formula, symmetry, theory, result
rhombohedral Cr2Se3, -, r²SCAN, volume of the conventional unit cell (hexagonal axes) 614.4 Å³; number of atoms in the cell 30
TiMnGa2, Pmmm, MACE-MPA-0 (machine-learned potential), volume of the conventional unit cell 59.07 Å³; number of atoms in the cell 4
Nb3Fe3C, Fd-3m, GGA-PBEsol, volume of the conventional unit cell (112 atoms) 1409 Å³; volume per atom 12.58 Å³
Ba3Ag2Al9, Immm, r²SCAN, volume of the conventional unit cell (Z = 2) 659.4 Å³
CdSnSeTe, P4/mmm, PET-MAD-S 1.6 (machine-learned potential), volume of the conventional unit cell (Z = 1) 110.7 Å³
Zn5HgO6, C2/m, LDA, volume of the conventional unit cell (Z = 2) 246.0 Å³
SrCaAu2As2, P-3m1, r2SCAN+rVV10, volume of the conventional unit cell 138.7 Å³; number of formula units Z 1
CaSn2Te3, P-3m1, TPSS, volume of the conventional unit cell (Z = 1) 197.5 Å³
La2Rh3PdSi4, P-4m2, r²SCAN, volume of the conventional unit cell (10 atoms) 177.7 Å³; volume per atom 17.77 Å³
NiAg, P4/mmm, GGA-PBEsol, volume of the conventional unit cell (2 atoms) 26.89 Å³; volume per atom 13.45 Å³
AuScO2, P63/mmc, MACE-MPA-0 (machine-learned potential), volume of the conventional unit cell (8 atoms) 114.0 Å³; volume per atom 14.25 Å³
Ag2CaPbCl6, R3, r2SCAN+rVV10, "volume of the conventional unit cell (hexagonal axes, 30 atoms) 788.4 Å³; volume per atom 26.28 Å³"
Fe3Co2Pt4Ni, Pmm2, r²SCAN, volume of the conventional unit cell 132.1 Å³; number of atoms in the cell 10
In3GaTe2S2, P3m1, r2SCAN+D3(BJ), volume of the conventional unit cell (8 atoms) 237.8 Å³
Ti4Mn3Fe, P4/mmm, MACE-MPA-0 (machine-learned potential), volume of the conventional unit cell 105.1 Å³; number of formula units Z 1
BiNbO4, P-1, GGA-PBEsol, volume of the conventional unit cell 323.6 Å³; number of formula units Z 4
La2Zr2O7 pyrochlore, -, GGA-PBE, volume of the conventional unit cell 1286 Å³; number of formula units Z 8
Ta4Mo3, C2/m, MACE-MPA-0 (machine-learned potential), volume of the conventional unit cell 237.9 Å³; number of atoms in the cell 14
Sn5HgSe6, C2/m, r²SCAN, volume of the conventional unit cell (24 atoms) 639.2 Å³
AuNiTe2, R-3m, GGA-PBEsol, "volume of the conventional unit cell (hexagonal axes, 12 atoms) 245.6 Å³"
LuPd3Au, P1, GGA-PBEsol, volume of the conventional unit cell 82.94 Å³; number of formula units Z 1
C10H14N2O8P2Zn2, P2_1/c, r2SCAN+rVV10, volume of the conventional unit cell 775.2 Å³; number of atoms in the cell 76
LiZn2AlSe4, I-42m, HSE, volume of the conventional unit cell (16 atoms) 368.5 Å³; volume per atom 23.03 Å³
AlInSe5, Cc, PET-MAD-S 1.6+D3(BJ) (machine-learned potential), volume of the conventional unit cell (28 atoms) 739.5 Å³; volume per atom 26.41 Å³